Calculated properties

When PdIn on 3C-SiC (001) is calculated with r²SCAN, the interfacial energy per unit area (γ_int) is 0.74 J/m^2.
When tetragonal MgIn2Bi [P4/mmm] is calculated with r2SCAN+rVV10, the avg. Bader vol. (Mg) is 9.1 Å³, the avg. Bader vol. (In) is 27.8 Å³ and the avg. Bader vol. (Bi) is 40.1 Å³.
We ran GGA-PBEsol on tetragonal Cs4TlBr5 [I4] (biaxially strained by +1% in the (001) plane) (remark: without LO-TO splitting) and found that its highest optical phonon frequency at Γ is 82 cm-1.
When monoclinic PuOF2 [C2/c] is calculated with r²SCAN, the site-resolved magnetic moment (Pu) is 3.57 Bohr magnetons and the site-resolved magnetic moment (O) is -0.07 Bohr magnetons.
When Cl at the S position (site 6 of 8) in monoclinic MoReS4 [Pm] (site fraction 1/16) is calculated with r2SCAN+D3(BJ), the calculated widest DOS gap near the Fermi level EF is 0.423 eV and the calculated electronic gap between occupied and empty levels is 0.000 eV.
We ran r2SCAN+rVV10 on trigonal NaTlInCl6 [P-31c] and found that its zz component of the In electric-field-gradient tensor in its principal axis system is -0.052 ×10²¹ V/m², its (Vxx − Vyy)/Vzz at the In site is 0.00, its magnitude of e²qQ/h at the In site is 0.962 MHz, its In NQR frequency ν_NQR (highest line) is 0.160 MHz, its zz component of the Cl electric-field-gradient tensor in its principal axis system is -11.3 ×10²¹ V/m² and its (Vxx − Vyy)/Vzz at the Cl site is 0.60.
When Y on BeTe (110) is calculated with r2SCAN with HSE06 band edges (remark: this method failed a lab check: a barrier's change between two contacts on one III–V crystal; this method failed a lab check: a barrier's change between two nitrides or other such compounds on Si or Ge), the n-type barrier height is 0.944 eV and the p-type barrier height is 1.46 eV.
When monoclinic MnIn2Se2S2 [C2] is calculated with r2SCAN+rVV10, the manganese phonon band centre is 162 cm-1, the indium phonon band centre is 124 cm-1, the selenium phonon band centre is 145 cm-1 and the sulfur phonon band centre is 240 cm-1.